Computed values

The S_{N} defect in Li3N [P6/mmm, #191] (1 in 8) was studied in DFT (r2SCAN) (remark: doubtful: the moment doesn't fit the electron count, so bands are partly filled on this k-mesh), where its total spin moment per cell equals 0.704 μ_B and its max. atomic spin moment m_s equals 0.014 μ_B.
The Rh_{Mg} defect in B3 MgSe (6.25% Rh) was studied in DFT-PBEsol, where its total spin moment per cell equals 3 μ_B and its max. atomic spin moment m_s equals 1.585 μ_B.
Within hybrid DFT (HSE06), W substituting for Bi in Mg2YBiO6 [R3] (1 in 4) (remark: doubtful) is found to have a total spin moment per cell of 0.000 μ_B and a max. atomic spin moment m_s of 0.000 μ_B.
Au substituting for Cd (site 1 of 3) in MgCd3S4 [P3m1] (1 in 12) was studied in WC (remark: doubtful: the moment doesn't fit the electron count, so bands are partly filled on this k-mesh), where its total spin moment per cell equals 0.556 μ_B and its max. atomic spin moment m_s equals 0.155 μ_B.
Sr substituting for Ba in BaOsF6 [R-3m] (1 in 4) was studied in Hartree-Fock, where its total spin moment per cell equals 8 μ_B and its max. atomic spin moment m_s equals 1.407 μ_B.
Within optB88-vdW, W substituting for Nb in NbGaF6 [P312] (1 in 6) is found to have a total spin moment per cell of 1 μ_B and a max. atomic spin moment m_s of 0.747 μ_B.
The Li_{i}^× defect in Ba3TiFe2O9 [P-3m1, #164] (30-atom cell) was studied in DFT (r2SCAN), where its total spin moment per cell equals 17 μ_B and its max. atomic spin moment m_s equals 3.569 μ_B.
Within PBEsol+SOC, the Mn_{Po}^× defect in Ba2PoMnO6 [Fm-3m, #225] (40-atom cell) (remark: not the ground state) is found to have a total spin moment per cell of 15.03 μ_B, a max. atomic spin moment m_s of 2.947 μ_B and a maximum absolute local orbital moment of 0.040 μ_B.